First-principles data

GGA-PBE run on Ga2In3P3As2 (Imm2, No. 44) finished: conventional cell volume = 510.2 Å³, number of formula units Z = 2
r²SCAN run on L-SbOF finished: cell volume (Z = 4) = 214.6 Å³
r²SCAN run on PdCo2Fe3 (P4/mmm, No. 123) finished: unit cell volume = 73.35 Å³, number of atoms in the cell = 6
r²SCAN run on SnAgMgLi (F-43m, No. 216) finished: cell volume V = 307.8 Å³, number of formula units Z = 4
r²SCAN run on HfSc2B4N (R-3m, No. 166) finished: volume of the unit cell (hexagonal axes) = 247.7 Å³, number of atoms in the cell = 24, volume per atom = 10.32 Å³
DFT-LDA run on ordered Si0.125Ge0.875 (P-43m, No. 215) finished: cell volume V (8 atoms) = 175.6 Å³
r²SCAN-L run on Au3Pt (Pmmm, No. 47) finished: unit cell volume (Z = 1) = 69.61 Å³, volume per atom = 17.40 Å³
r²SCAN run on Cu3NiSr2Sb4 (P-4m2, No. 115) finished: cell volume V = 220.1 Å³, number of formula units Z = 1
r²SCAN run on GaMg2SbN4 (Pc, No. 7) finished: unit cell volume = 206.1 Å³, number of formula units Z = 2
DFT-LDA run on GaCa2GeAs (P21/m, No. 11) finished: cell volume V = 242.6 Å³, number of formula units Z = 2, volume per atom = 24.26 Å³
r²SCAN run on MoNi2 (P6/mmm) finished: volume of the conventional unit cell (Z = 1) = 35.95 Å³
r²SCAN run on In4Mg4Ge (Cm, No. 8) finished: volume of the unit cell (Z = 2) = 409.9 Å³